Pb1 Ti3 in #194 by SevenNet-0 (machine-learned potential) -> unit cell volume 150.1 Å³, number of atoms in the cell 8
H2 Mg7 O16 Si4 in #5 by r2SCANh -> cell volume 535.3 Å³, number of formula units Z 2
α-As2Te3 by r2SCAN+rVV10 -> unit cell volume (20 atoms) 585.8 Å³, volume per atom 29.29 Å³
CsCl-type LaZn by PBE+D3 -> unit-cell volume 50.93 Å³, number of atoms in the cell 2
C18H12N2O2 in #5 by r2SCAN+D3(BJ) -> conventional cell volume 671.8 Å³, number of atoms in the cell 68, volume per atom 9.879 Å³
S2 Ti1 in #164 by DFT-LDA -> unit cell volume 51.63 Å³, number of atoms in the cell 3, volume per atom 17.21 Å³
Pb1 Se1 Te1 Zn1 in #156 by PET-OMat-S (machine-learned potential) -> cell volume V (12 atoms) 406.9 Å³, volume per atom 33.91 Å³
K2BeO2 in P21/c by DFT (r2SCAN) -> unit-cell volume (20 atoms) 317.6 Å³, volume per atom 15.88 Å³
Au1 Si3 Sr1 in #107 by revPBE+D3 -> conventional cell volume (10 atoms) 185.9 Å³
Al1 Cu1 Si1 Te4 in #82 by HSE06+D3 -> volume of the conventional unit cell 380.4 Å³, number of atoms in the cell 14
Al2 Co3 Ta1 in #51 by DFT (PBE) -> cell volume V (12 atoms) 153.5 Å³, volume per atom 12.79 Å³
Ca1 H1 Hg1 P1 in #186 by DFT-LDA -> cell volume V 141.3 Å³, number of atoms in the cell 8
hcp Au in P63/mmc by RPBE -> volume of the unit cell (2 atoms) 36.99 Å³
F11 Fe2 Rb7 in #15 by r2SCAN+U -> unit cell volume (Z = 4) 1514 Å³, volume per atom 18.93 Å³
Li4 S1 Se1 in #123 by DFT (r2SCAN) -> unit cell volume 99.48 Å³, number of formula units Z 1, volume per atom 16.58 Å³
Cs1 Se3 in #2 by hybrid DFT (HSE06) -> conventional cell volume (16 atoms) 608.6 Å³